HSE06 + spin-orbit coupling gives holes in HPC-Bi2O3 a maximum PF/τ at 300 K of 14 ×10¹⁰ W/(m K² s), a maximum PF/τ at 600 K of 21 ×10¹⁰ W/(m K² s) and a maximum PF/τ at 900 K of 27 ×10¹⁰ W/(m K² s). r2SCAN + spin-orbit coupling predicts that holes in BaAu2S4O16 (space group C2/m, #12) (remark: The holes are so heavy that they may hop rather than move in bands, which the calculation assumes) has a maximum PF/τ at 300 K of 8.8 ×10¹⁰ W/(m K² s), a maximum PF/τ at 600 K of 9.4 ×10¹⁰ W/(m K² s) and a maximum PF/τ at 900 K of 9.4 ×10¹⁰ W/(m K² s). r2SCAN + spin-orbit coupling predicts that holes in AlPO4 (space group P21, #4) has a maximum PF/τ at 300 K of 13 ×10¹⁰ W/(m K² s), a maximum PF/τ at 600 K of 25 ×10¹⁰ W/(m K² s) and a maximum PF/τ at 900 K of 28 ×10¹⁰ W/(m K² s). r2SCAN + spin-orbit coupling predicts that electrons in AgSr3SbO6 (space group R-3c, #167) has a maximum PF/τ at 300 K of 2.6 ×10¹⁰ W/(m K² s), a maximum PF/τ at 600 K of 7.1 ×10¹⁰ W/(m K² s) and a maximum PF/τ at 900 K of 13 ×10¹⁰ W/(m K² s). r2SCAN + spin-orbit coupling gives holes in BiIn (space group P4/nmm, #129) (remark: The undoped crystal's own electrons and holes change the coefficient by 10 μV/K or more up to 10²⁰ per cm³ at 300 K, up to 10²¹ at 600 K and up to 10²¹ at 900 K, and the second set's often at heavier doping and lower temperature too. Those values hang on the overlap, and on giving electrons and holes the same relaxation time. r2SCAN can close a real gap. HSE06 gives these bands no gap) a maximum PF/τ at 300 K of 8.6 ×10¹⁰ W/(m K² s), a maximum PF/τ at 600 K of 29 ×10¹⁰ W/(m K² s) and a maximum PF/τ at 900 K of 53 ×10¹⁰ W/(m K² s). r2SCAN + spin-orbit coupling predicts that electrons in MgSiO3 post-perovskite has a maximum PF/τ at 300 K of 2.7 ×10¹⁰ W/(m K² s), a maximum PF/τ at 600 K of 7.5 ×10¹⁰ W/(m K² s) and a maximum PF/τ at 900 K of 13 ×10¹⁰ W/(m K² s). HSE06 + spin-orbit coupling gives electrons in SrCa2N2 (space group P-3m1) a maximum S²σ/τ at 300 K for abs(S) ≥ 100 μV/K of 2.1 ×10¹⁰ W/(m K² s). r2SCAN + spin-orbit coupling predicts that holes in WLu6O12 (space group R-3, #148) (remark: The holes are so heavy that they may hop rather than move in bands, which the calculation assumes) has a maximum PF/τ at 300 K of 12 ×10¹⁰ W/(m K² s), a maximum PF/τ at 600 K of 13 ×10¹⁰ W/(m K² s) and a maximum PF/τ at 900 K of 12 ×10¹⁰ W/(m K² s). HSE06 + spin-orbit coupling gives electrons in VLaO4 (space group P4/nbm, #125) a maximum PF/τ at 300 K of 6.7 ×10¹⁰ W/(m K² s), a maximum PF/τ at 600 K of 20 ×10¹⁰ W/(m K² s) and a maximum PF/τ at 900 K of 31 ×10¹⁰ W/(m K² s). r2SCAN + spin-orbit coupling gives holes in HgAs2O6 (space group P-31m, #162) a maximum PF/τ at 300 K of 60 ×10¹⁰ W/(m K² s), a maximum PF/τ at 600 K of 100 ×10¹⁰ W/(m K² s) and a maximum PF/τ at 900 K of 120 ×10¹⁰ W/(m K² s). HSE06 + spin-orbit coupling gives electrons in AuPS4 (space group P-1, #2) a maximum PF/τ at 300 K of 7.3 ×10¹⁰ W/(m K² s), a maximum PF/τ at 600 K of 18 ×10¹⁰ W/(m K² s) and a maximum PF/τ at 900 K of 25 ×10¹⁰ W/(m K² s). HSE06 + spin-orbit coupling predicts that holes in MgPdF6 (space group P-31c) (remark: The holes are so heavy that they may hop rather than move in bands, which the calculation assumes) has a maximum PF/τ at 300 K of 19 ×10¹⁰ W/(m K² s), a maximum PF/τ at 600 K of 22 ×10¹⁰ W/(m K² s) and a maximum PF/τ at 900 K of 20 ×10¹⁰ W/(m K² s). r2SCAN + spin-orbit coupling predicts that holes in RbGeIO6 (space group P312, #149) (remark: The holes are so heavy that they may hop rather than move in bands, which the calculation assumes) has a maximum PF/τ at 300 K of 9.7 ×10¹⁰ W/(m K² s), a maximum PF/τ at 600 K of 8.7 ×10¹⁰ W/(m K² s) and a maximum PF/τ at 900 K of 8.1 ×10¹⁰ W/(m K² s). HSE06 + spin-orbit coupling predicts that holes in Sr3Li4Ge2N6 (space group C2/m, #12) has a maximum PF/τ at 300 K of 13 ×10¹⁰ W/(m K² s), a maximum PF/τ at 600 K of 27 ×10¹⁰ W/(m K² s) and a maximum PF/τ at 900 K of 39 ×10¹⁰ W/(m K² s). HSE06 + spin-orbit coupling predicts that electrons in inverse spinel SnZn2O4 (space group Imma, #74) has a maximum PF/τ at 300 K of 2.1 ×10¹⁰ W/(m K² s), a maximum PF/τ at 600 K of 5.9 ×10¹⁰ W/(m K² s) and a maximum PF/τ at 900 K of 11 ×10¹⁰ W/(m K² s). HSE06 + spin-orbit coupling gives holes in Ag(C4H4N2)(NO2) (space group C2/c) a maximum PF/τ at 300 K of 8.9 ×10¹⁰ W/(m K² s), a maximum PF/τ at 600 K of 13 ×10¹⁰ W/(m K² s) and a maximum PF/τ at 900 K of 15 ×10¹⁰ W/(m K² s). r2SCAN + spin-orbit coupling predicts that electrons in In2HgS4 (space group Fd-3m, #227) has a maximum PF/τ at 300 K of 1.2 ×10¹⁰ W/(m K² s), a maximum PF/τ at 600 K of 3.3 ×10¹⁰ W/(m K² s) and a maximum PF/τ at 900 K of 5.9 ×10¹⁰ W/(m K² s). r2SCAN + spin-orbit coupling gives electrons in TiAlYO5 (space group Pbam, #55) a maximum PF/τ at 300 K of 5.6 ×10¹⁰ W/(m K² s), a maximum PF/τ at 600 K of 11 ×10¹⁰ W/(m K² s) and a maximum PF/τ at 900 K of 13 ×10¹⁰ W/(m K² s). r2SCAN + spin-orbit coupling predicts that holes in CuBaN (space group C2/c, #15) (remark: The undoped crystal's own electrons and holes change the coefficient by 10 μV/K or more up to 10²⁰ per cm³ at 300 K, up to 10²⁰ at 600 K and up to 10²¹ at 900 K, and the second set's often at heavier doping and lower temperature too. Those values, of which some even have their sign reversed, hang on the gap, and on giving electrons and holes the same relaxation time. r2SCAN can close a real gap. HSE06 gives these bands a gap of 0.55 eV) has a maximum PF/τ at 300 K of 3.4 ×10¹⁰ W/(m K² s), a maximum PF/τ at 600 K of 8.4 ×10¹⁰ W/(m K² s) and a maximum PF/τ at 900 K of 8.2 ×10¹⁰ W/(m K² s). HSE06 + spin-orbit coupling gives electrons in Cu2In2SiS6 (space group Cc) a maximum PF/τ at 300 K of 2.0 ×10¹⁰ W/(m K² s), a maximum PF/τ at 600 K of 5.4 ×10¹⁰ W/(m K² s) and a maximum PF/τ at 900 K of 9.4 ×10¹⁰ W/(m K² s). r2SCAN + spin-orbit coupling gives holes in Y2S3 (space group Pnma) (remark: The undoped crystal's own electrons and holes change the coefficient by 10 μV/K or more up to 10¹⁸ per cm³ at 900 K, and the second set's often at heavier doping and lower temperature too. Those values hang on the gap, and on giving electrons and holes the same relaxation time. r2SCAN usually makes a gap too narrow. HSE06 gives these bands a gap of 1.44 eV) a maximum PF/τ at 300 K of 5.8 ×10¹⁰ W/(m K² s), a maximum PF/τ at 600 K of 13 ×10¹⁰ W/(m K² s) and a maximum PF/τ at 900 K of 18 ×10¹⁰ W/(m K² s). HSE06 + spin-orbit coupling predicts that electrons in BeSO4 (space group I-4, #82) has a maximum PF/τ at 300 K of 3.2 ×10¹⁰ W/(m K² s), a maximum PF/τ at 600 K of 8.8 ×10¹⁰ W/(m K² s) and a maximum PF/τ at 900 K of 16 ×10¹⁰ W/(m K² s). r2SCAN + spin-orbit coupling predicts that electrons in Rb2Au3Tl (space group Pmma) (remark: The undoped crystal's own electrons and holes change the coefficient by 10 μV/K or more up to 10²⁰ per cm³ at 300 K, up to 10²⁰ at 600 K and up to 10²¹ at 900 K, and the second set's often at heavier doping and lower temperature too. Those values hang on the overlap, and on giving electrons and holes the same relaxation time. r2SCAN can close a real gap. HSE06 gives these bands no gap) has a maximum PF/τ at 300 K of 3.9 ×10¹⁰ W/(m K² s), a maximum PF/τ at 600 K of 11 ×10¹⁰ W/(m K² s) and a maximum PF/τ at 900 K of 19 ×10¹⁰ W/(m K² s). r2SCAN + spin-orbit coupling gives electrons in CdGeP2 chalcopyrite a maximum PF/τ at 300 K of 20 ×10¹⁰ W/(m K² s), a maximum PF/τ at 600 K of 60 ×10¹⁰ W/(m K² s) and a maximum PF/τ at 900 K of 95 ×10¹⁰ W/(m K² s).